Simulation summary

Task: estimate the r²SCAN+rVV10 result for a ScAl3(100)/ZrSe3(001) stack.
Answer: minimum distance across the interface d_min 2.63 Å and interfacial dipole energy -1.04 eV

Q: What does WC give for a Hf substitutional on Sn (Hf_Sn) in stannite-type SnCdCu2Se4 (substitution level 1/4) (remark: doubtful: it includes the strain energy of another functional's geometry)?
A: The substitutional energy is -1.88 eV.

Task: estimate the SG4 result for a neutral Ir vacancy (V_Ir) in IrRuMoW (space group Pmmm) (32-atom cell, chemical potentials of the pure elements) (remark: doubtful: it includes the strain energy of another functional's geometry).
Answer: formation energy 4.16 eV

Task: estimate the r²SCAN+rVV10 result for Fm-3m Co2MnSi(111) on P-3m1 Ho2O2Se(0001) (remark: this method failed a lab check: work of separation).
Answer: work of separation W_sep 2.50 J/m2

Task: estimate the r2SCAN meta-GGA result for GdLiO2 (space group Pnma).
Answer: ⟨μ_spin(Gd)⟩ including induced moments 7 Bohr magnetons

Q: What does r²SCAN+U give for a NbFeO4(001) slab (space group C2/m) (outermost layer O, subsurface O and FeO, from the bulk band edges)?
A: The surface ionization energy is 7.01 eV.

Task: estimate the r2SCAN meta-GGA result for Ni4GeB (space group P2_1/m).
Answer: net magnetic moment μ 0.00 μB/atom

Q: What does HSE06 hybrid DFT give for WTe7O24 (space group R-3)?
A: The 300 K lattice thermal conductivity (LTC) along a from the Peierls–Boltzmann equation using HSE06 is 27.80 W/(m·K), the lattice thermal conductivity along the b axis at 300 K from the Boltzmann transport equation with HSE06 is 27.80 W/(m·K), the c-axis lattice thermal conductivity at 300 K from the Boltzmann transport equation with HSE06 is 40.23 W/(m·K), the mean free path above which phonons carry half of the heat at 300 K (Boltzmann transport, HSE06) is 82.6 nm, the mean lattice contribution to the thermal conductivity at 300 K with all elements monoisotopic (Boltzmann equation, HSE06) is 32.60 W/(m·K) and the fractional four-phonon scattering rate Γ_4/Γ_tot of heat-carrying phonons at 300 K from the HSE06 Boltzmann transport equation (BTE) is 2.0 %.

Q: What does HSE06 hybrid DFT give for Ba(OH)I·4H2O (space group P-1)?
A: The ion-clamped dielectric constant is 2.62, the refractive index (RI) is 1.62, the linear birefringence is 0.023, the reflectance in the transparent region below the gap is 0.056 and the electronic polarisability is 16.0 Å³ per formula unit.

Task: estimate the r2SCAN meta-GGA result for NiHoGe2 (space group Cmcm).
Answer: average net Bader charge per Ho atom 1.63 e, average net Bader charge per Ni atom -0.59 e and average net Bader charge per Ge atom -0.52 e

Task: estimate the CCSD(T) embedded in RPA+ result for H migration by the interstitial mechanism in HfO2 (polar orthorhombic, charge +1) (remark: this method missed its lab check).
Answer: barrier height for migration in the [0 0 1] direction 0.92 eV

Task: estimate the r2SCAN meta-GGA result for a hole trapped by its own lattice distortion in calcite-type InBO3 (space group R-3c).
Answer: polaron stabilization energy 0.49 eV, trap level above the valence band edge 1.46 eV and lattice distortion energy 0.97 eV

Task: estimate the HISS+SOC result for Nb4Ta3 (space group I4/mmm) (biaxially strained by -2.4% in the (001) plane).
Answer: mean atomic volume 17.6 Å³ per atom

Task: estimate the r2SCAN meta-GGA result for PbTeO3 (space group P4_1).
Answer: modulus of rigidity (G) 21 GPa and elastic modulus 53 GPa

Q: What does r2SCAN meta-GGA give for Pd2RhSb6 (space group P-31m)?
A: The Rh 4d contribution to N(E_F) in states per eV per Rh atom is 0.32, the Pd 4d contribution to N(E_F) in states per eV per Pd atom is 0.11, the Sb 5s contribution to N(E_F) in states per eV per Sb atom is 0.032 and the Sb 5p contribution to N(E_F) in states per eV per Sb atom is 0.44.

Task: estimate the HSE06 hybrid DFT result for aragonite-type BaCO3.
Answer: formation enthalpy -2.37 eV per atom
When BaCO3 (Pnma) is measured, the formation enthalpy is -1218.8 kJ/mol (witherite, 298.15 K).

Task: estimate the r2SCAN meta-GGA result for the (100) surface plane of scottyite (Cu2BaSi2O7) (outermost layer O, subsurface half a plane of Ba2Si4, 2 O and 2 O, from the bulk band edges).
Answer: conduction band minimum below the vacuum level 3.85 eV

Task: estimate the r2SCAN meta-GGA result for KScS2 (space group R-3m).
Answer: lattice vibrational free energy at 50 K 36 meV per atom, lattice vibrational free energy at 100 K 34 meV per atom, lattice vibrational free energy at 200 K 19 meV per atom, lattice vibrational free energy at 298 K -6 meV per atom, lattice vibrational free energy at 600 K -126 meV per atom and lattice vibrational free energy at 1000 K -344 meV per atom

Task: estimate the r2SCAN meta-GGA result for ZnCu6Pd (space group P-6m2).
Answer: DOS at E_F 0.31 per eV per atom

Q: What does r²SCAN+rVV10 give for Ca3P2 (space group Ia-3)?
A: The energy above the convex hull is 29 meV per atom, the cohesive energy per atom is 4.05 eV per atom and the density is 2.03 g cm⁻³.
Experiment gives Ca3P2 (phase not stated) a density of 2.51 g/cm³.

Q: What does a learned potential, at 300 K with vibrations, on a structure that the potential relaxed and DFT didn't give for Ga4Ni8HfMg3 (space group Pm-3m)?
A: The volume at 300 K from a machine-learned potential including vibrational effects is 13.20 Å³ per atom.

Q: What does r2SCAN meta-GGA give for 2H-ZnSe?
A: The energy above the convex hull is 0.0 meV per atom, the cohesive energy per atom is 2.85 eV per atom and the density is 5.27 g cm⁻³.
When it is measured, the density is 5.26 g/cm³ (wurtzite, 300 K). When ZnSe (zincblende, F-43m) is measured, the cohesive energy is 2.7 eV per atom.

Task: estimate the r2SCAN meta-GGA result for In3RuY (space group Pm-3m).
Answer: free-carrier plasma frequency 3.23 eV, rms band velocity at the Fermi level 5.47 ×10⁵ m/s and ρ_0 × λ 26.9 ×10⁻¹⁶ Ω m²

Task: estimate the r2SCAN meta-GGA result for Sn3Zr2 (space group C2/m).
Answer: free-carrier plasma frequency 3.11 eV, rms band velocity at the Fermi level 4.73 ×10⁵ m/s, ρ_0 × λ 26.4 ×10⁻¹⁶ Ω m², ω_p,min 2.50 eV, ħω_p (max) 3.45 eV and resistivity scaling figure of merit ρλ for the best axis 20.1 ×10⁻¹⁶ Ω m²

Task: estimate the r2SCAN meta-GGA result for Ta3Sb (space group Pm-3n).
Answer: wavelength of the reflectance dip 550 nm and reflectivity at the dip wavelength 51 %

Q: What does r2SCAN meta-GGA give for alpha-Ca2SiO5H2?
A: The electron m* (∥ a) is 0.47 m_0, the conduction-band effective mass along c is 0.49 m_0 and the m_e* along b is 0.51 m_0.

Q: What does r²SCAN+U give for hulsite (Fe3O5B)?
A: The energy above the convex hull is 0.0 meV per atom and the density is 4.75 g cm⁻³.
In experiments on Fe3O5B (paigeite, Pbam), the density is 4.7 g/cm³.

Task: estimate the r2SCAN meta-GGA result for Sc3Au4Zn2In2 (space group P-3m1).
Answer: formation enthalpy -0.61 eV per atom

Q: What does r2SCAN meta-GGA give for Zr2AgZn16 (space group R3m)?
A: The wavelength of the reflectance dip is 540 nm and the reflectivity at the dip wavelength is 50 %.

Task: estimate the r²SCAN+rVV10 result for Sr2RhN (space group P4/mmm).
Answer: bulk modulus K 62 GPa

Task: estimate the r2SCAN meta-GGA result for Ba4Zr3O10 (space group I4/mmm).
Answer: square root of the per-axis mean-square displacement (MSD) of Ba at 0 K 0.037 Å, square root of the per-axis mean-square displacement (MSD) of Zr at 0 K 0.032 Å and square root of the per-axis mean-square displacement (MSD) of O at 0 K 0.065 Å

Q: What does MACE-MPA-0 (machine-learned potential) give for NbV5 (space group P-3m1)?
A: The formation enthalpy is 0.03 eV per atom.